DFT results

Compound; Space group; Theory; Result
LiTiO2; I41/a; r2SCAN+U; "volume of the conventional unit cell 304.0 Å³; number of atoms in the cell 32; volume per atom 9.500 Å³"
HgCdSSe; P63mc; hybrid DFT (HSE06); "volume of the conventional unit cell 219.5 Å³; number of formula units Z 2"
Li2GaAlS4; Pc; DFT (PBE); conventional cell volume (16 atoms) 326.2 Å³
Cu2HgGeTe3S; Cm; r2SCAN+rVV10; "unit cell volume 413.8 Å³; number of formula units Z 2; volume per atom 25.86 Å³"
4H-zinc(II) selenide; -; DFT (LDA); "unit cell volume 174.6 Å³; number of atoms in the cell 8; volume per atom 21.82 Å³"
Ga4HfSn2GeO14; P1; hybrid DFT (HSE06); "unit cell volume 237.2 Å³; number of atoms in the cell 22"
ZrTiGe2; R-3m; DFT (LDA); "cell volume V (hexagonal axes) 213.3 Å³; number of formula units Z 3"
Mn6FeCoNi4; I4/mmm; DFT (PBEsol); "conventional cell volume 276.1 Å³; number of formula units Z 2"
W2O2I7Br; P1; DFT (LDA); "unit-cell volume 339.7 Å³; number of formula units Z 1"
CaY2Au2CuIn3; Amm2; DFT (PBEsol); "volume of the unit cell 388.2 Å³; number of formula units Z 2"
HfNb4Si2Sb; C2/m; DFT (r2SCAN); "unit cell volume (32 atoms) 560.6 Å³; volume per atom 17.52 Å³"
Rb2TlKH4; Cmmm; PET-OMAD-S (machine-learned potential); unit-cell volume (16 atoms) 360.1 Å³